Calculated properties

HSEsol run on intermetallic PtPdAgIn (Pmmm, #47) finished: volume of the unit cell (Z = 1) = 64.51 Å³, volume per atom = 16.13 Å³
GGA-PBEsol run on AlGaNSb (Pmm2, #25) finished: volume of the unit cell (4 atoms) = 72.79 Å³
r²SCAN run on W₉H₁₁ (tungsten hydride) (R3̄m, #166) finished: volume of the unit cell (hexagonal axes) = 496.2 Å³, number of atoms in the cell = 60
r²SCAN run on KBaLaI₆ (potassium barium lanthanum iodide) (P312, #149) finished: volume of the unit cell (9 atoms) = 547.5 Å³, volume per atom = 60.83 Å³
HSE run on BiTa₃S₆ (bismuth tantalum sulfide) (P6₃22, #182) finished: volume of the unit cell = 410.0 Å³, number of atoms in the cell = 20
SevenNet-l3i5 (machine-learned potential) run on Al₂Cr₂C₃ (aluminum chromium carbide) (C2/m, #12) finished: volume of the unit cell (14 atoms) = 143.3 Å³
MS2 run on ScGeSbTe4 (Cmme) finished: volume of the unit cell = 831.5 Å³, number of atoms in the cell = 28
GGA-PBEsol run on CoLa₂SrBaTe₂O₁₂ (R3, #146) finished: volume of the unit cell (hexagonal axes) = 753.3 Å³, number of formula units Z = 3
PET-OMat-S (machine-learned potential) run on SnSe₂ (tin selenide) (Fd3̄m, #227) finished: volume of the unit cell (48 atoms) = 1335 Å³, volume per atom = 27.81 Å³
r²SCAN+rVV10 run on Na₂U₂PuSe₆ (sodium uranium plutonium selenide) (C2/m, #12) finished: volume of the unit cell (Z = 2) = 625.9 Å³
r²SCAN+U run on Bi₂NiO₄ (bismuth nickel oxide) (P4/ncc, #130) finished: volume of the unit cell (Z = 4) = 409.1 Å³
r²SCANh run on cubic ZrCaO₃ finished: volume of the unit cell (5 atoms) = 69.10 Å³, volume per atom = 13.82 Å³